DFT results

compound; symmetry; functional; remark; result
MnFe₂Al; F4̄3m; LDA; "not the ground state; doubtful: the run may have ended in a false, metastable or unconverged electronic or spin state"; volume of the conventional unit cell (Z = 4) 171.5 Å³
Lu₂InGaN₄; Amm2; optB88-vdW; -; "volume of the conventional unit cell 247.6 Å³; number of formula units Z 2; volume per atom 15.47 Å³"